| crystal | symmetry | case | functional | result |
|---|---|---|---|---|
| intermetallic ZrCo3Rh4 | I4/mmm, tetragonal | double counting: fixed, bands: r2scan, kelvin: 600 | r2SCAN+DMFT at 600 K with a fixed double counting | DMFT magnetic-ion character of the band-edge states (lesser of the two edge values, 0 if there is no gap or a broad band defines it) 0.00 % |
| manganese germanide (Mn8Ge) | Fmmm, orthorhombic | - | r2SCAN+DMFT at 600 K with a fixed double counting | DMFT magnetic-ion character of the band-edge states (lesser of the two edge values, 0 if there is no gap or a broad band defines it) 0.00 %; average long-lived magnetic moment of the Mn atoms from DMFT 3.12 μB |